1. monoclinic C₈H₄N₂ (space group #14): HSE06+D3 unit cell volume 319.3 Å³, number of formula units Z 2
2. trigonal Ta₄Pt₃Te₆S₈ (space group #147): DFT (r2SCAN) volume of the conventional unit cell (42 atoms) 989.5 Å³
3. hexagonal DyTiGe₃ (space group #194): DFT (r2SCAN) cell volume V 191.7 Å³, number of atoms in the cell 10
4. chalcopyrite magnesium germanium diarsenide: rev-vdW-DF2 cell volume (16 atoms) 401.6 Å³
5. tetragonal Ir₅Co₃ (space group #123): BEEF-vdW (remark: doubtful) conventional cell volume (Z = 1) 106.4 Å³, volume per atom 13.30 Å³
6. tetragonal TiMoN (space group #119): DFT-PBEsol unit cell volume (12 atoms) 140.3 Å³, volume per atom 11.70 Å³
7. monoclinic caesium pyrosulfate (space group #5): DFT (r2SCAN) cell volume V 465.3 Å³, number of atoms in the cell 22
8. orthorhombic HfZrCo₂Zn (space group #44): DFT (r2SCAN) cell volume V 154.1 Å³, number of atoms in the cell 10
9. wurtzite zinc(II) sulfide: CHGNet 0.3.0 (machine-learned potential) volume of the conventional unit cell (Z = 2) 81.13 Å³
10. hexagonal RbNaBeF₄ (space group #173): MS2 volume of the conventional unit cell (14 atoms) 228.8 Å³
11. tetragonal WMoO₅ (space group #107): DFT-PBEsol cell volume V 246.6 Å³, number of formula units Z 2, volume per atom 17.62 Å³
12. orthorhombic Mg₅In₃ (space group #69): DFT (r2SCAN) unit cell volume 721.0 Å³, number of formula units Z 4
13. Cd4P2I3 (space group Pbca): r2SCANh unit-cell volume 2115 Å³, number of atoms in the cell 72, volume per atom 29.37 Å³
14. tetragonal CuZnH₂ (space group #123): DFT-PBEsol unit cell volume 33.53 Å³, number of atoms in the cell 4
15. trigonal NbSn₃S₂Se₆ (space group #156): HSE06+D3(BJ) volume of the unit cell (12 atoms) 269.6 Å³
16. orthorhombic Mg₃Rh₂Au (space group #65): DFT (r2SCAN) volume of the conventional unit cell (12 atoms) 185.2 Å³
17. AlAsO4 (space group P3121): SevenNet-0 (machine-learned potential) unit cell volume 260.9 Å³, number of atoms in the cell 18
18. orthorhombic Y₃AsS₂ (space group #71): DFT (r2SCAN) unit-cell volume (12 atoms) 267.6 Å³
19. alpha-ThSi2-type lanthanum disilicide (space group #141): DFT (r2SCAN) unit-cell volume (12 atoms) 262.0 Å³, volume per atom 21.84 Å³
20. Tm3Ni2In4 (space group P-3m1): DFT (r2SCAN) unit cell volume (Z = 1) 192.0 Å³
21. Fe2P (space group P-62m): r2SCAN+D4 unit-cell volume 97.74 Å³, number of atoms in the cell 9
22. MnNi6Mg (space group P-6m2): DFT-PBEsol cell volume 89.54 Å³, number of atoms in the cell 8
23. rhombohedral Sr₂AuP (space group #160): rMS-RPBEl unit cell volume (hexagonal axes, Z = 3) 402.8 Å³
24. orthorhombic LaNi₂SbAs (space group #63): DFT-PBEsol cell volume V (Z = 4) 366.8 Å³
25. hexagonal Mg₃Cd₅B₄ (space group #187): DFT (r2SCAN) cell volume 182.8 Å³, number of formula units Z 1
26. TiNbSbO6 (space group P-1): DFT (r2SCAN) cell volume V (18 atoms) 221.9 Å³
27. tetragonal FeAg (space group #123): MACE-MPA-0 (machine-learned potential) volume of the conventional unit cell (2 atoms) 30.11 Å³
28. orthorhombic potassium metaantimonate (space group #63): DFT (r2SCAN) volume of the unit cell 272.0 Å³, number of atoms in the cell 20, volume per atom 13.60 Å³
29. WSi3O8 (space group C222): DFT (r2SCAN) unit cell volume 230.2 Å³, number of atoms in the cell 24, volume per atom 9.591 Å³
30. trigonal CdMg₅S₄Te₂ (space group #156): r2SCANh unit cell volume 316.8 Å³, number of atoms in the cell 12
31. U2NiP2 (space group P63/mmc): DFT (r2SCAN) volume of the unit cell (10 atoms) 192.4 Å³
32. monoclinic Hg₅Br₂ (space group #15): r2SCAN+rVV10 unit-cell volume (Z = 4) 777.0 Å³, volume per atom 27.75 Å³